GaHg₂CuSe₂S₂ [Cm, No. 8], superlattice period 2 + 2 / r2SCAN / mean distance from Se to its 4 nearest neighbours 2.549 Å / mean distance from S to its 4 nearest neighbours 2.446 Å